r2SCAN+U+rVV10 run on CrSiF6·4H2O (P21/c) finished: bulk modulus = 29 GPa
DFT-r2SCAN run on AgSiP (No. 160) finished: bulk modulus = 74 GPa
DFT-r2SCAN run on Sr5Al5Sb (P-6m2) finished: bulk modulus = 38 GPa
r2SCAN+rVV10 run on MgAl2Se4 (R-3m) finished: bulk modulus = 37 GPa
SevenNet-0 (machine-learned potential) run on Ba5SrO2S4 (No. 12) finished: bulk modulus = 45 GPa
DFT-r2SCAN run on ZrSi3 (No. 63) finished: bulk modulus = 125 GPa
DFT-r2SCAN run on Ta4NbIn (C2/m) finished: bulk modulus = 179 GPa
r2SCAN+U run on Ruddlesden-Popper Sr3Fe2O6 finished: bulk modulus = 122 GPa
DFT-HSE06 run on Rh4As4Te3Se (No. 146) finished: bulk modulus = 139 GPa
DFT-PBEsol run on Hf4MoN2 (I4/mmm) finished: bulk modulus = 202 GPa
DFT-r2SCAN run on Sc5RuAu4 (No. 123) finished: bulk modulus = 123 GPa
DFT-r2SCAN run on NbO2 (No. 225) (remark: doubtful: a missing or small moment may come from starting with too little spin, or none) finished: bulk modulus = 286 GPa [expt.: NbO2 (tetragonal, I41/a): bulk modulus = 234.55 GPa (298 K, isothermal, Hill average from single-crystal constants, ultrasonic pulse)]